compound	space group	theory	result
D022 TaPt3	-	DFT-PBEsol	unit cell volume 123.0 Å³; number of formula units Z 2; volume per atom 15.37 Å³
triclinic ZnHfN	P1, #1	DFT-r2SCAN	unit cell volume (Z = 26) 1016 Å³; volume per atom 13.02 Å³
tetragonal SrMg2Al2N4	P4/m, #83	DFT-HSE06	unit cell volume 220.5 Å³; number of formula units Z 2
Heusler LiNi2Ge	-	PET-OMat-S (machine-learned potential)	unit cell volume (16 atoms) 181.9 Å³
tetragonal RaCaSn	P4/nmm, #129	DFT-r2SCAN	unit cell volume 244.7 Å³; number of atoms in the cell 6
cubic Mo3TiN4	Pm-3m, #221	DFT-PBE	unit cell volume 81.07 Å³; number of formula units Z 1
BaIrGe2P	I4mm	DFT-r2SCAN	unit cell volume (10 atoms) 205.2 Å³
tetragonal LaAg2AlPb	I41/amd, #141	DFT-r2SCAN	unit cell volume (40 atoms) 948.5 Å³
CsCl-type YbPd	-	r2SCAN+rVV10	unit cell volume (2 atoms) 40.78 Å³
rhombohedral Pb4GeSe3Te2	R-3m, #166	DFT-PBEsol	unit cell volume (hexagonal axes) 863.6 Å³; number of formula units Z 3; volume per atom 28.79 Å³
triclinic InGaAsP	P1, #1	MACE-MPA-0 (machine-learned potential)	unit cell volume 634.2 Å³; number of atoms in the cell 24
orthorhombic Tb3NbO7	Amm2, #38	DFT-PBE	unit cell volume 302.9 Å³; number of formula units Z 2
monoclinic RbVB2O6	P21/c, #14	DFT-r2SCAN	unit cell volume 616.8 Å³; number of formula units Z 4
orthorhombic LaGdLu2Co4Si4	Imm2, #44	DFT-r2SCAN	unit cell volume 427.8 Å³; number of formula units Z 2; volume per atom 17.83 Å³
YTe2	C2/m	r2SCAN+rVV10	unit cell volume 358.2 Å³; number of atoms in the cell 12
orthorhombic Cs2KRbMg2Cd2Sb4	Fmm2, #42	MACE-MPA-0 (machine-learned potential)	unit cell volume 1745 Å³; number of formula units Z 4; volume per atom 36.35 Å³